Calculated properties

UBr2Cl in Cmcm / r2SCAN+rVV10 shifted to the HSE06 gap / long-wavelength refractive index: 2.11 / high-frequency dielectric constant ε∞: 4.45 / n(589 nm): 2.43 / birefringence in the long-wavelength limit: 0.342 / optical anisotropy Δn (589 nm): 1.018 / photon energy at which the direct absorption coefficient reaches 1 μm⁻¹: 1.86 eV
Hf3Au4Sn4 in I-42m / r2SCAN shifted to the HSE06 gap / long-wavelength refractive index: 4.28 / high-frequency dielectric constant ε∞: 18.3 / n(589 nm): 5.80 / birefringence in the long-wavelength limit: 0.028 / optical anisotropy Δn (589 nm): 0.443 / photon energy at which the direct absorption coefficient reaches 1 μm⁻¹: 1.32 eV
KSO2Br in Pmmn / r2SCAN+rVV10 shifted to the HSE06 gap / long-wavelength refractive index: 2.00 / high-frequency dielectric constant ε∞: 3.98 / n(589 nm): 2.31 / birefringence in the long-wavelength limit: 0.726 / optical anisotropy Δn (589 nm): 1.352 / photon energy at which the direct absorption coefficient reaches 1 μm⁻¹: 2.70 eV
MgZrIrIn in F-43m / r2SCAN shifted to the HSE06 gap / long-wavelength refractive index: 4.18 / high-frequency dielectric constant ε∞: 17.4 / n(589 nm): 6.68 / photon energy at which the direct absorption coefficient reaches 1 μm⁻¹: 1.89 eV / calculated onset–gap separation (E_onset − E_gap): 0.78 eV / photon energy at which the direct absorption coefficient reaches 10 μm⁻¹: 2.11 eV
PbPrO2Cl in P21/m / r2SCAN shifted to the HSE06 gap / long-wavelength refractive index: 2.00 / high-frequency dielectric constant ε∞: 3.99 / n(589 nm): 2.05 / birefringence in the long-wavelength limit: 0.070 / optical anisotropy Δn (589 nm): 0.075 / Abbe number Vd: 25
SnTaF7 in P21/m / r2SCAN shifted to the HSE06 gap / long-wavelength refractive index: 1.71 / high-frequency dielectric constant ε∞: 2.92 / n(589 nm): 1.74 / birefringence in the long-wavelength limit: 0.017 / optical anisotropy Δn (589 nm): 0.018 / Abbe number Vd: 38
C7H7CoNO6 in C2/c / r2SCAN+rVV10 shifted to the HSE06 gap / long-wavelength refractive index: 1.72 / high-frequency dielectric constant ε∞: 2.97 / n(589 nm): 1.76 / birefringence in the long-wavelength limit: 0.328 / optical anisotropy Δn (589 nm): 0.365 / Abbe number Vd: 26
BaV10O17 in C2/c / r2SCAN+U shifted to the HSE06 gap / long-wavelength refractive index: 2.56 / high-frequency dielectric constant ε∞: 6.55 / n(589 nm): 3.42 / birefringence in the long-wavelength limit: 0.523 / optical anisotropy Δn (589 nm): 1.429 / photon energy at which the direct absorption coefficient reaches 1 μm⁻¹: 2.05 eV
Ra2EuBiO6 in C2/m / r2SCAN shifted to the HSE06 gap / long-wavelength refractive index: 1.98 / high-frequency dielectric constant ε∞: 3.92 / n(589 nm): 2.02 / birefringence in the long-wavelength limit: 0.019 / optical anisotropy Δn (589 nm): 0.029 / Abbe number Vd: 28
Tl2CeF6 in Immm / r2SCAN shifted to the HSE06 gap / long-wavelength refractive index: 1.83 / high-frequency dielectric constant ε∞: 3.37 / n(589 nm): 1.94 / birefringence in the long-wavelength limit: 0.074 / optical anisotropy Δn (589 nm): 0.112 / photon energy at which the direct absorption coefficient reaches 1 μm⁻¹: 2.83 eV
SnTe (tin(II) telluride) in R3m / r2SCAN+rVV10 shifted to the HSE06 gap / long-wavelength refractive index: 6.56 / high-frequency dielectric constant ε∞: 43.1 / n(589 nm): 3.69 / birefringence in the long-wavelength limit: 0.127 / optical anisotropy Δn (589 nm): 0.263 / photon energy at which the direct absorption coefficient reaches 1 μm⁻¹: 0.48 eV [expt.: SnTe (Fm-3m): refractive index 6.5; SnTe (cubic, Fm-3m): electronic permittivity 46.3 (298 K)]
CsGeICl2 in Cm / r2SCAN+rVV10 shifted to the HSE06 gap / long-wavelength refractive index: 2.32 / high-frequency dielectric constant ε∞: 5.39 / n(589 nm): 2.77 / birefringence in the long-wavelength limit: 0.948 / optical anisotropy Δn (589 nm): 1.780 / photon energy at which the direct absorption coefficient reaches 1 μm⁻¹: 1.42 eV
Rb2Ni(CO3)2 in R-3m / r2SCAN+U shifted to the HSE06 gap / long-wavelength refractive index: 1.66 / high-frequency dielectric constant ε∞: 2.75 / n(589 nm): 1.68 / birefringence in the long-wavelength limit: 0.169 / optical anisotropy Δn (589 nm): 0.181 / Abbe number Vd: 57
BaGe2O2N2 in Pbcn / r2SCAN shifted to the HSE06 gap / long-wavelength refractive index: 1.95 / high-frequency dielectric constant ε∞: 3.82 / n(589 nm): 1.99 / birefringence in the long-wavelength limit: 0.029 / optical anisotropy Δn (589 nm): 0.031 / Abbe number Vd: 39
C24H24N2O12 in P-1 / r2SCAN+rVV10 shifted to the HSE06 gap / long-wavelength refractive index: 1.89 / high-frequency dielectric constant ε∞: 3.56 / n(589 nm): 2.29 / birefringence in the long-wavelength limit: 0.484 / optical anisotropy Δn (589 nm): 0.888 / photon energy at which the direct absorption coefficient reaches 1 μm⁻¹: 2.16 eV
Ca2AgWO6 in P21/c / r2SCAN shifted to the HSE06 gap / long-wavelength refractive index: 2.66 / high-frequency dielectric constant ε∞: 7.05 / n(589 nm): 2.18 / birefringence in the long-wavelength limit: 0.309 / optical anisotropy Δn (589 nm): 0.230 / photon energy at which the direct absorption coefficient reaches 1 μm⁻¹: 1.64 eV
Ba2CuCl6 in P21/c / r2SCAN+rVV10 shifted to the HSE06 gap / long-wavelength refractive index: 1.78 / high-frequency dielectric constant ε∞: 3.17 / n(589 nm): 1.82 / birefringence in the long-wavelength limit: 0.068 / optical anisotropy Δn (589 nm): 0.089 / Abbe number Vd: 21
9R-barium manganite / r2SCAN+U shifted to the HSE06 gap / long-wavelength refractive index: 2.28 / high-frequency dielectric constant ε∞: 5.18 / n(589 nm): 2.39 / birefringence in the long-wavelength limit: 0.147 / optical anisotropy Δn (589 nm): 0.176 / Abbe number Vd: 15
MgZnSnSe4 in I-4 / r2SCAN+rVV10 shifted to the HSE06 gap / long-wavelength refractive index: 2.51 / high-frequency dielectric constant ε∞: 6.30 / n(589 nm): 2.78 / birefringence in the long-wavelength limit: 0.069 / optical anisotropy Δn (589 nm): 0.076 / photon energy at which the direct absorption coefficient reaches 1 μm⁻¹: 2.24 eV
SbO(PO4) in Fddd / r2SCAN shifted to the HSE06 gap / long-wavelength refractive index: 1.74 / high-frequency dielectric constant ε∞: 3.01 / n(589 nm): 1.76 / birefringence in the long-wavelength limit: 0.013 / optical anisotropy Δn (589 nm): 0.013 / Abbe number Vd: 49
CaO (quicklime) in P63/mmc / r2SCAN shifted to the HSE06 gap / long-wavelength refractive index: 1.75 / high-frequency dielectric constant ε∞: 3.05 / n(589 nm): 1.78 / birefringence in the long-wavelength limit: 0.018 / optical anisotropy Δn (589 nm): 0.020 / Abbe number Vd: 36 [expt.: CaO (NaCl type, Fm-3m): refractive index 1.84 (average over various wavelengths); CaO (rock-salt, Fm-3m): electronic permittivity 3.3]
AgSe2O5 in Pbcn / r2SCAN shifted to the HSE06 gap / long-wavelength refractive index: 2.41 / high-frequency dielectric constant ε∞: 5.83 / n(589 nm): 2.39 / birefringence in the long-wavelength limit: 0.197 / optical anisotropy Δn (589 nm): 0.149 / photon energy at which the direct absorption coefficient reaches 1 μm⁻¹: 1.62 eV
Eu3WO6(BO3) in P63 / r2SCAN shifted to the HSE06 gap / long-wavelength refractive index: 2.06 / high-frequency dielectric constant ε∞: 4.23 / n(589 nm): 2.13 / birefringence in the long-wavelength limit: 0.024 / optical anisotropy Δn (589 nm): 0.018 / Abbe number Vd: 17
SrCuIrO6 in C2 / r2SCAN shifted to the HSE06 gap / long-wavelength refractive index: 2.72 / high-frequency dielectric constant ε∞: 7.40 / n(589 nm): 3.12 / birefringence in the long-wavelength limit: 0.495 / optical anisotropy Δn (589 nm): 0.709 / photon energy at which the direct absorption coefficient reaches 1 μm⁻¹: 1.72 eV
Zn2Cr3O8 in P-1 / r2SCAN+U shifted to the HSE06 gap / long-wavelength refractive index: 2.53 / high-frequency dielectric constant ε∞: 6.38 / n(589 nm): 3.39 / birefringence in the long-wavelength limit: 0.533 / optical anisotropy Δn (589 nm): 1.409 / photon energy at which the direct absorption coefficient reaches 1 μm⁻¹: 2.06 eV
Li2AcPuF8 in I-4 / r2SCAN shifted to the HSE06 gap / long-wavelength refractive index: 1.50 / high-frequency dielectric constant ε∞: 2.26 / n(589 nm): 1.51 / birefringence in the long-wavelength limit: 0.021 / optical anisotropy Δn (589 nm): 0.022 / Abbe number Vd: 94
Bi2Se3 (bismuth(III) selenide) in C2/m / r2SCAN+rVV10 shifted to the HSE06 gap / long-wavelength refractive index: 3.87 / high-frequency dielectric constant ε∞: 15.0 / n(589 nm): 4.85 / birefringence in the long-wavelength limit: 0.375 / optical anisotropy Δn (589 nm): 1.247 / photon energy at which the direct absorption coefficient reaches 1 μm⁻¹: 1.29 eV [expt.: Bi2Se3 (phase not stated): electronic permittivity 29 (in the basal plane, 15 K, infrared reflectance)]
CdMn2(P2O7)2 in P-1 / r2SCAN+U shifted to the HSE06 gap / long-wavelength refractive index: 1.75 / high-frequency dielectric constant ε∞: 3.05 / n(589 nm): 1.78 / birefringence in the long-wavelength limit: 0.137 / optical anisotropy Δn (589 nm): 0.164 / Abbe number Vd: 29
C6H4F3N in P212121 / r2SCAN+rVV10 shifted to the HSE06 gap / long-wavelength refractive index: 1.70 / high-frequency dielectric constant ε∞: 2.89 / n(589 nm): 1.74 / birefringence in the long-wavelength limit: 0.308 / optical anisotropy Δn (589 nm): 0.344 / Abbe number Vd: 23
NaCu3Te2 in R-3m / r2SCAN shifted to the HSE06 gap / long-wavelength refractive index: 3.14 / high-frequency dielectric constant ε∞: 9.88 / n(589 nm): 3.62 / birefringence in the long-wavelength limit: 0.116 / optical anisotropy Δn (589 nm): 0.007 / photon energy at which the direct absorption coefficient reaches 1 μm⁻¹: 1.10 eV
SrCaNI in R3m / r2SCAN+rVV10 shifted to the HSE06 gap / long-wavelength refractive index: 2.23 / high-frequency dielectric constant ε∞: 4.96 / n(589 nm): 2.35 / birefringence in the long-wavelength limit: 0.055 / optical anisotropy Δn (589 nm): 0.066 / Abbe number Vd: 13
KSb2 in C2/m / r2SCAN+rVV10 shifted to the HSE06 gap / long-wavelength refractive index: 3.70 / high-frequency dielectric constant ε∞: 13.7 / n(589 nm): 4.39 / birefringence in the long-wavelength limit: 1.378 / optical anisotropy Δn (589 nm): 1.811 / photon energy at which the direct absorption coefficient reaches 1 μm⁻¹: 1.20 eV